Simulation summary

Formula	Symmetry	Method	Result
scheelite-type yttrium vanadate	I4_1/a	SOGGA	unit cell volume 277.4 Å³; number of atoms in the cell 24
SiSn	P-6m2	r2SCAN	unit cell volume 108.6 Å³; number of formula units Z 2; volume per atom 27.15 Å³
Al2EuH8	I4/m	r2SCAN	unit cell volume 352.7 Å³; number of formula units Z 2
B-phase vanadium(IV) oxide	-	r2SCAN+U	unit cell volume (24 atoms) 273.1 Å³
K2N3Br	P4/mbm	r2SCAN	unit cell volume 256.2 Å³; number of atoms in the cell 12
W2AlInO8	P-3m1	HSE06	unit cell volume 212.1 Å³; number of formula units Z 1
indium(II) sulfide (InS)	R-3m	r2SCAN	unit cell volume (hexagonal axes, 12 atoms) 285.2 Å³
SiSe2	Fdd2	r2SCAN+D4	unit cell volume 1997 Å³; number of formula units Z 24